Crystal; Space group; Functional; Electron mobility at 900 K (AMSET) [cm²/Vs]; n-type PF_max at 900 K calculated with AMSET [μW/(cm K²)]; AMSET-predicted Seebeck coefficient α at 900 K for 10¹⁹ cm⁻³ electron doping [uV/K]; Peak dimensionless figure of merit for electron carriers at 900 K with an assumed phonon thermal conductivity κ_ph; Electron drift mobility along the second-best axis at T = 900 K from AMSET [cm²/Vs]; Intrinsic electron–polar-phonon scattering rate at 900 K [per ps]
Cd2SnO4; Pbam; AMSET without the carriers' screening of phonons (r2SCAN's bands fitted to HSE06's, with spin-orbit coupling); 28; 2.8; -232; 0.20; 28; 274.6
LaGaOSe2; Pca21; AMSET without the carriers' screening of phonons (r2SCAN's bands fitted to HSE06's, with spin-orbit coupling); 1; 1.8; -440; 0.14; 2; 668.1
Cu2Sr4O7; P21/c, no. 14; AMSET without the carriers' screening of phonons (r2SCAN's bands fitted to HSE06's, with spin-orbit coupling); 0.0; 0.6; -552; 0.05; 0.0; 860.9
zinc silicate-III; Pnma, no. 62; AMSET without the carriers' screening of phonons (r2SCAN's bands fitted to HSE06's, with spin-orbit coupling); 9; 2.3; -307; 0.17; 9; 460.7